Computed values

[HSE06 hybrid DFT] AgAlGeO₄ (space group C2): cell volume (Z = 6) = 609.3 Å³, volume per atom = 14.51 Å³
[rev-vdW-DF2] Ge₂SbGaTe₅ (space group P3m1): unit cell volume (9 atoms) = 255.5 Å³
[SevenNet-0 (machine-learned potential)] Ba3HfO5 (space group I4/mcm): conventional cell volume = 699.4 Å³, number of formula units Z = 4
[r2SCAN meta-GGA] Al₂C (space group P6₃/mmc): conventional cell volume (Z = 2) = 78.72 Å³
[HSE06 hybrid DFT] Ho₁₅Ga₂₉Sb (space group Cm): cell volume = 1868 Å³, number of formula units Z = 2, volume per atom = 20.76 Å³
[PET-OMat-S (machine-learned potential)] Hf₂VWMn₄ (space group R3̄m): cell volume V (hexagonal axes) = 338.0 Å³, number of atoms in the cell = 24
[rev-vdW-DF2] SnPt₄S₃Se₇ (space group P3m1): conventional cell volume = 313.2 Å³, number of formula units Z = 1
[r2SCAN+rVV10] ZrSnS₂Te₂ (space group P3̄m1): cell volume V (Z = 1) = 166.7 Å³, volume per atom = 27.78 Å³
[r2SCAN+U] La2NiGeO6 (space group R-3): cell volume (hexagonal axes, Z = 3) = 352.8 Å³
[MACE-MPA-0 (machine-learned potential)] TiGeO₄ (space group Cmmm): cell volume V = 122.5 Å³, number of formula units Z = 2
[rev-vdW-DF2] AuSnBi (space group F-43m): cell volume = 328.1 Å³, number of atoms in the cell = 12, volume per atom = 27.34 Å³
[r2SCAN meta-GGA] CaPdBN (space group P4/nmm): unit-cell volume = 107.7 Å³, number of atoms in the cell = 8
[r2SCAN meta-GGA] K₃Cu₃P₂ (space group R3̄m): unit cell volume (hexagonal axes) = 554.9 Å³, number of formula units Z = 3
[DFT (PBE)] Na₂NiO₂ (space group Cmc2₁): unit cell volume (20 atoms) = 243.8 Å³
[DFT (PBEsol)] SnPbS₂ (space group R3̄m): unit cell volume (hexagonal axes, 12 atoms) = 296.3 Å³
[HISS] BaAgGaSn₂ (space group I4mm): conventional cell volume (Z = 2) = 264.3 Å³, volume per atom = 26.43 Å³
[PET-OMAD-S (machine-learned potential)] MgBeSi₂As₄ (space group I4̄): unit cell volume (16 atoms) = 336.9 Å³
[DFT (PBEsol)] KLiBe₂P₂ (space group C2/m): unit-cell volume = 199.2 Å³, number of formula units Z = 2, volume per atom = 16.60 Å³
[r2SCAN+rVV10] Hg4SSe3 (space group Pmm2): unit cell volume = 225.0 Å³, number of formula units Z = 1
[HSE06 hybrid DFT] CaNi₄S₄O₄ (space group C2/m): volume of the conventional unit cell (26 atoms) = 354.6 Å³, volume per atom = 13.64 Å³
[revPBE] rock-salt ScN (space group Fm-3m): unit cell volume = 93.76 Å³, number of formula units Z = 4
[PBE+D3(BJ)] Sn₂N (space group I4₁/amd): cell volume V = 225.3 Å³, number of formula units Z = 4, volume per atom = 18.78 Å³
[HSE06 hybrid DFT] CsBaP (space group P4/nmm): volume of the conventional unit cell (6 atoms) = 259.0 Å³
[r2SCAN meta-GGA] La₃CoIn (space group P6₃/mmc): unit cell volume (Z = 2) = 285.0 Å³
[r2SCAN meta-GGA] Al₄CS₄ (space group Cmc2₁): conventional cell volume (Z = 4) = 709.9 Å³
[r2SCAN meta-GGA] Y₄CTe₂Se (space group P2/m): unit cell volume (Z = 1) = 197.4 Å³, volume per atom = 24.68 Å³
[HSEsol] Cs₂HgBr (space group Cmcm): cell volume = 789.8 Å³, number of formula units Z = 4, volume per atom = 49.36 Å³
[r2SCAN+D3(BJ)] InGeSbS (space group P3m1): conventional cell volume (Z = 1) = 112.5 Å³
[WC] MoSb (space group P6̄m2): conventional cell volume = 38.84 Å³, number of atoms in the cell = 2, volume per atom = 19.42 Å³
[r2SCAN meta-GGA] HfTi2C2N (space group P3m1): cell volume V = 64.31 Å³, number of formula units Z = 1, volume per atom = 10.72 Å³
[DFT (PBEsol)] MnIr₅ (space group P2/m): volume of the unit cell = 81.80 Å³, number of atoms in the cell = 6
[r2SCAN meta-GGA] CaNi₂Pd₂Ga₆ (space group Amm2): cell volume V (Z = 2) = 346.5 Å³, volume per atom = 15.75 Å³